r2SCAN predicts that a crystalline HfV/a-Al2O3 stack (remark: a learned potential made the glass; this method failed its lab check) has an eWF of 3.621 eV.

r2SCAN gives Ni3Zn2 [R-3m] a perceptual lightness L* of 79, a CIE 1976 a* coordinate of -1, a b* (CIELAB color) of 10 and a colour coordinate C* (CIELAB) of 10.

PBEsol predicts that Ag2IrCuAl2 [F222] (on the lattice of Ru2IrCuAl2) has a DOS near E_F (about ±0.2 eV) of 0.301 states/eV per atom, a Drude plasma energy ħω_p averaged over directions of 5.783 eV and a direction-averaged resistivity scaling figure of merit (ρ_0λ) of 11.91 10⁻¹⁶ Ω m².

HSE06 gives K2IrH6 [Fm-3m, cubic] a magnitude of the largest Ir magnetic moment within atomic spheres of 0.42 Bohr magnetons.

r2SCAN gives a neutral Ag vacancy in BaAgZr2F11 [I41/a, tetragonal] (silver chemical potential at its upper limit) an unrelaxed defect formation energy of 1.35 eV.

r2SCAN predicts that Mn2Te3 [P21/m, monoclinic] has a product of resistivity and electron mean free path along the least favourable axis of 38.3 ×10⁻¹⁶ Ω m² and a transport spin polarization P_t of 97 %.

r2SCAN gives NbCrMo4 [Cmmm, orthorhombic] a bulk modulus B of 250 GPa.

r2SCAN+rVV10 predicts that Bi3Se2S2 [C2/m] has a ħω_p (intraband, unscreened) of 3.13 eV, an unscreened plasma energy (minimum over polarisation directions) of 1.46 eV, an energy of the lowest plasmon mode of 16.85 eV, a solar absorptance α_s (opaque) of 57 %, a light transmittance τ_v of a 10 nm layer of 30 % and an energy width ΔE of the hyperbolic window of 0.55 eV.

r2SCAN predicts that TlAcUO6 [P-31c, trigonal] has an energy above the convex hull of 54 meV atom⁻¹, an atomization energy per atom of 5.82 eV/atom, a density of 8.40 g cm⁻³ and a ΔH_f (incl. SOC) of -2.711 eV/atom.

r2SCAN+rVV10 gives P63/mmc Hf(10-11) on I-42m Cu2ZnSiTe4(001), fit 2 (remark: this method failed a lab check: work of separation) a work of interfacial separation of 2.40 J m⁻².

HSE06 with r2SCAN's spin-orbit shift predicts that monolayer MoS2 stacked on monolayer WTeS has a theoretical band gap of WTeS of 1.65 eV and a theoretical band gap of MoS2 of 2.07 eV.

r2SCAN gives Hf2W3Si4 [P21/c, monoclinic] an ε_2 at 3 eV excluding the intraband (Drude) term of 13 and an ε_2 at 5 eV excluding the intraband (Drude) term of 12.

PBEsol gives ordered Ba0.2Ca0.8Te [C2/m, monoclinic] (biaxial ε_∥ = -1.5%, (001) plane) a cell volume per atom of 32.5 A^3/atom.

r2SCAN predicts that MnIrB [Pmc21, orthorhombic] has a bulk modulus B of 226 GPa.

HSE06 gives an O substitutional on N in zincblende aluminum nitride a transition level ε(+1/0) measured from the VBM of 4.48 eV and a transition level ε(+1/0) measured down from the CBM of 0.08 eV.

r2SCAN gives La9In2Al [P4/mmm, tetragonal] a per-atom electron population of the occupied La(5d) states of 2.3, a lanthanum 5d band centre (filled states only, Fermi level at zero) of -1.05 eV, a per-atom electron population of the occupied La(4f) states of 0.1, a lanthanum 4f band centre (filled states only, Fermi level at zero) of -0.75 eV, a per-atom electron population of the occupied In(5s) states of 1.2 and an indium 5s band centre (filled states only, Fermi level at zero) of -5.18 eV.